Computed values

crystal & symmetry & method & magnitude of e²qQ/h at the Li site [MHz] & max. NQR freq. (Li) [MHz] & zz component of the In electric-field-gradient tensor in its principal axis system [×10²¹ V/m²] & EFG asymmetry parameter η at the In site & magnitude of e²qQ/h at the In site [MHz] & max. NQR freq. (In) [MHz] \\
\hline
monoclinic CsLiInBr$_{3}$ & P2$_{1}$/m & r2SCAN+rVV10 & 0.054 & 0.029 & -6.03 & 0.15 & 113 & 18.7 \\